Simulation summary

Crystal, Symmetry, Case, Method, Remark, Result
Ca-Mg-Au-In compound CaMgAuIn, "Amm2, no. 38", -, DFT (r2SCAN), -, elastic modulus c11 78.8 GPa; elastic modulus c12 56.3 GPa; elastic modulus c13 31.2 GPa; elastic modulus c22 75.4 GPa; elastic modulus c23 48.3 GPa; elastic modulus c33 82.2 GPa
tungsten molybdenum sulfide WMoS4, "Cmm2, no. 35", "sheet, 2 layers", rVV10, -, energy of cleavage 0.45 J/m^2
TlCoFe2Te3, P21/m, -, DFT (r2SCAN), -, E_f -0.15 eV atom⁻¹
Rb2NaIrCl6, P-3m1, -, r2SCAN+rVV10, -, energy above the hull (EAH) 0.0 meV/atom; E_coh per atom 3.52 eV atom⁻¹; density ρ 3.70 g/cm³; DFT+SOC formation energy -1.697 eV atom⁻¹
cubic Cs2TeCl6(110)/cubic InP(110) junction, -, -, r2SCAN+rVV10, -, work of separation W_sep 0.139 J/m^2; shortest interatomic distance across the interface 2.74 Å; dipole potential step across the interface -0.965 eV
TiTaAlC, P-6m2, -, DFT (r2SCAN), -, Im ε_inter at ħω = 3 eV 16; Im ε_inter at ħω = 5 eV 14
Tl3Fe2I8, P1, -, r2SCAN+U+rVV10, -, dNN(Fe–I) 2.53 Å; dNN(Tl–I) 3.30 Å
calcium iron nitride CaFe3N3, "P2_1/m, no. 11", -, DFT (r2SCAN), -, ∂Eg/∂p -7.6 meV/GPa; calculated derivative of the band gap with respect to ln V 0.77 eV; calculated dE_g^dir/d ln V 0.64 eV; logarithmic volume derivative of the magnetic moment 0.56; bulk modulus B 101 GPa
Sc-Cr-Ga compound Sc6CrGa2, "P-62m, no. 189", -, DFT (r2SCAN), -, free-carrier plasma energy without interband screening 2.74 eV; minimum unscreened ħω_p over polarizations 1.23 eV; lowest volume plasmon energy Ep 13.72 eV; quasi-static Q_LSPR (−ε1/ε2) at 633 nm 0.04; solar absorptance at zero transmittance 49 %; visible light transmittance of a 10 nm film 36 %
barium vanadium oxide BaV10O15, "Cmce, no. 64", -, r2SCAN+U, -, average net Bader charge per Ba atom 1.65 e; average net Bader charge per V atom 1.84 e; average net Bader charge per O atom -1.33 e
mercury zinc selenide HgZnSe2, "Pmn2_1, no. 31", holes, r2SCAN + SOC, "The undoped crystal's own electrons and holes change the coefficient by 10 μV/K or more up to 10¹⁹ per cm³ at 600 K and up to 10¹⁹ at 900 K, and the second set's often at heavier doping and lower temperature too. Those values, of which some even have their sign reversed, hang on the gap, and on giving electrons and holes the same relaxation time. r2SCAN usually makes a gap too narrow", S at carrier concentration 1e+19 cm⁻³ and T = 600 K 371 μV K⁻¹; S at carrier concentration 1e+20 cm⁻³ and T = 600 K 199 μV K⁻¹; S at carrier concentration 1e+21 cm⁻³ and T = 600 K 72 μV K⁻¹
monoclinic HfO2, P21/c, Sn on Hf's site next to Sn on Hf's site, hybrid DFT (HSE06), -, metastable (0/-) thermodynamic transition level above the valence band edge 4.71 eV; metastable (0/-) thermodynamic transition level below the conduction band edge 0.98 eV; metastable (-/2-) thermodynamic transition level above the valence band edge 4.20 eV; metastable (-/2-) thermodynamic transition level below the conduction band edge 1.49 eV; metastable (2-/3-) thermodynamic transition level above the valence band edge 5.19 eV; metastable (2-/3-) thermodynamic transition level below the conduction band edge 0.50 eV
molybdenum silicide Mo3Si2, "P4/mbm, no. 127", -, r2SCAN+D3(BJ), -, N(E) within ~0.2 eV of EF 0.581 states/eV per atom
iron selenide Fe3Se8, "R-3, no. 148", -, DFT (r2SCAN), -, density ρ 5.76 g/cm³
RbCeSe4, P4/nbm, -, r2SCAN+rVV10 shifted to the HSE06 gap, -, calculated absorption onset energy minus bandgap 0.66 eV; threshold energy for direct absorption of 10 per micrometer 2.25 eV; 589 nm absorption coefficient due to k-conserving transitions 0.00 per μm; η_max of an ideal 0.5 μm thick solar cell (direct transitions only) 11.2 %
Ag(111) on NbC(001) (rock salt structure), -, -, r2SCAN+rVV10, -, work of separation W_sep 1.62 J/m^2; work of adhesion (capped at twice the metal surface energy) 1.62 J/m^2; contact angle 72 degrees; interfacial distance 2.62 Å
BiAgOSe, "P4/nmm, no. 129", -3% biaxial strain in the (110) plane, DFT (LDA), -, elastic strain energy 18.03 meV/atom; mean in-plane normal stress in the tension-positive convention -5.502 GPa
Rb4CdU3O12, Im-3m, -, DFT (r2SCAN), -, U 5f orbital occupancy per atom 2.5; barycentre of the filled part of the U 5f band referenced to the valence band edge Ev -1.84 eV; O 2p orbital occupancy per atom 4.7; barycentre of the filled part of the O 2p band referenced to the valence band edge Ev -1.94 eV
Hf-Ti-In compound HfTi3In4, "Pmma, no. 51", -, DFT (r2SCAN), -, calculated Eg 0.00 eV
monoclinic HfTe3(001) deposited on cubic AlAs(110), -, -, r2SCAN+rVV10 with HSE06 band edges, this method failed a lab check: a barrier's change between two metals on one substrate, ΦBn 1.73 eV; ΦBp 0.253 eV
Ca-Cu-Zn compound CaCu2Zn4, "I4/mmm, no. 139", -, DFT (r2SCAN), -, volume-specific absorption cross-section σ_abs/V of a small sphere in H₂O (400–700 nm) 18 μm²/μm³; volume-specific absorption cross-section σ_abs/V of a small sphere in H₂O (700–1350 nm) 4.2 μm²/μm³
hexagonal MoC(10-10)/hexagonal Ru(10-10) junction, -, -, r2SCAN+rVV10, -, work of separation W_sep 5.43 J/m^2; shortest interatomic distance across the interface 2.09 Å; contact potential difference Φ(MoC) − Φ(Ru) 0.85 eV
barium zinc tungsten oxide Ba3ZnW2O9, "C2, no. 5", -, r2SCAN+U, -, O 2p orbital occupancy per atom 5.1; barycentre of the filled part of the O 2p band referenced to the valence band edge Ev -4.26 eV
zirconium niobium telluride Zr3NbTe8, "R-3m, no. 166", -, r2SCAN+rVV10, -, calculated Eg 0.00 eV
magnesium manganese scandium sulfide Mg2Mn3ScS8, "C2/m, no. 12", -, DFT (r2SCAN), -, product of resistivity and electron mean free path along the least favourable axis 156 ×10⁻¹⁶ Ω m²; spin polarization of the current 16 %
CdZnSe2, Pmc21, -, DFT-PBEsol, -, E_f -0.61 eV atom⁻¹
CaMg2Hf9N3, P-3m1, -, SevenNet-0 (machine-learned potential), -, transverse elastic wave velocity in the polycrystal 2.504 km/s; θD from the mean sound velocity 313.5 K
gold monosulfide, "C2/m, no. 12", at 600 K, r2SCAN+rVV10, -, phonon thermal conductivity in the a direction inside one 100 nm grain 0.93 W/mK; κL ∥ b (within one 100 nm grain) 9.0 W/mK; lattice thermal conductivity along the c axis within a single 100 nm grain 3.7 W/mK
barium yttrium indium antimonide Ba3YInSb4, "Pna2_1, no. 33", -, DFT (r2SCAN), -, magnetic moment per atom 0.00 μ_B/atom
SrCaNi8Sn4, I422, -, DFT (r2SCAN), -, E_f -0.30 eV atom⁻¹
BaSrNbO4, I4mm, -, DFT (r2SCAN), -, magnetic moment per atom 0.00 μ_B/atom
Co2CaSiB, "I4mm, no. 107", -, DFT (r2SCAN), -, mean atomic volume 13.7 Å³ per atom